Calculated properties

DFT (r2SCAN) gives the (210) facet of Sr2BN2I (space group P21/m) (terminated by 2 N over SrN2) a surface energy of 0.45 J/m2.
r2SCAN+rVV10 predicts that NiMo3Te4 (space group P1) has a net moment of 0.00 μB/atom.
r2SCAN+U predicts that CoAsO2Cl (space group P21/m) has a volume of 14.8 Å³/atom.
DFT (r2SCAN) gives CaCrO4 (space group Cmcm) a hole mass (along a) of 1.1 m_e, a hole mass (along b) of 4.4 m_e and a hole mass (along c) of 23 m_e.
r2SCAN+rVV10 gives C11H10F3IN2O3S (space group P-1) an energy of formation of -0.41 eV/atom.
DFT (r2SCAN) predicts that Ti3Pt (space group Pm-3n) (+1% biaxial strain in the (111) plane) has a lowest optical phonon at the zone centre (negative if imaginary) of 113.8 cm⁻¹.
DFT (r2SCAN) predicts that CaYAu6 (space group C2/m) has a volume of 19.9 Å³/atom.
DFT (r2SCAN) predicts that Mg9In2Bi (space group P4/mmm) has a plasma frequency of 6.57 eV, a rms Fermi velocity of 9.97 ×10⁵ m/s, a resistivity times mean free path of 11.8 ×10⁻¹⁶ Ω m², a lowest plasma frequency of 5.90 eV, a highest plasma frequency of 6.88 eV and a resistivity times mean free path along best axis of 10.9 ×10⁻¹⁶ Ω m².
DFT (r2SCAN) predicts that BaV2F12 (space group C2) has a powder d of 0.53 pm/V, a largest d with pump and harmonic polarised alike of 0.75 pm/V and a Miller ratio of 0.158 pm/V.
r2SCAN+U gives CrSnO4 (space group C2/m) a magnetisation of 0.36 T.
r2SCAN+rVV10 predicts that Sr2CaPbSe4 (space group P4/mmm) has a volume of 29.0 Å³/atom.
DFT (r2SCAN) predicts that Cu at infinite dilution in DyFeC2 (space group Amm2) (remark: it replaces Fe; with a chemical potential of 0.0 eV for the replaced atom) has a heat of solution from its element of 0.50 eV.